Simulation summary

Ir2CuZn3 (Cmmm) by hybrid DFT (HSE06) -> lowest zone-centre optic mode frequency (negative when imaginary) 60.39 cm^-1
MgAuAl (P-62m) by DFT (r2SCAN) -> Au 5d PDOS per atom integrated over occupied states 9.7, band center ε_5d − EF of occupied Au states -5.81 eV, Al 3p PDOS per atom integrated over occupied states 2.8, band center ε_3p − EF of occupied Al states -3.80 eV
Ta9Ir8AuGa2Ge7 (P3m1) by Boltzmann equation in r2SCAN -> anisotropy factor κ_lat(max)/κ_lat(min) at T = 300 K from the BTE with the r2SCAN meta-GGA 1.43, lattice thermal conductivity along the least conductive direction at 300 K (BTE, r2SCAN) 16.62 W m⁻¹ K⁻¹, ⟨Γ/ω⟩ (phonon BTE, r2SCAN, 300 K) 0.20 %, r²SCAN-calculated mean κph at 300 K 21.3 W m⁻¹ K⁻¹
GaV4N3 (P-6m2) by DFT (LDA) -> enthalpy of formation -1.26 eV/atom
Zr2CoRhSb2 (Pm) by DFT (r2SCAN) -> dNN(Zr–Co) 2.59 Å, dNN(Co–Sb) 2.62 Å, dNN(Zr–Rh) 2.68 Å
MgZr2Pd3 (P4/mmm) by DFT (r2SCAN) -> G 25.7 GPa, Young's modulus 71.8 GPa, Poisson ratio 0.40, density ρ 8.19 g/cm³, bulk modulus 116 GPa, elastic anisotropy index Aᵁ 3.0
Ag3NSeO3 (R3c), (10-11) surface, ending in half a plane of O over O and Ag, from the bulk band edges by DFT (r2SCAN) -> E_vac − E_VBM 5.69 eV
Ta2Pd3Se8 (Pbam), point defect W_Ta, in the growth regime where the defect forms most readily by r2SCAN with HSE06 band edges -> formation energy at the VBM for charge state +1 -0.23 eV, formation energy at the VBM for charge state 0 0.76 eV
Y2H2ClI3 (P3m1) by optB88-vdW -> mh* (harmonic average over directions) 1.169 m_e
LiSrB9O15 (R3c) by DFT (r2SCAN) -> ΔE(VB1–VB2) 0.00 eV
KTl2CeCl6 (P21/c) by r2SCAN+U -> absolute local spin moment on Ce including SOC 0.98 μB, net spin moment with SOC 0.99 μB per formula unit
CdCr2PaO8 (I-4m2) by r2SCAN+U -> Pa local moment 0.10 μB